Computed values

[r²SCAN] tetragonal bismuth(III) oxychloride: cohesion energy = 3.56 eV/atom
[r²SCAN] caesium (Im-3m): cohesion energy = 0.68 eV/atom; vs measured: cohesive energy = 18.8 kcal/mol (0 K)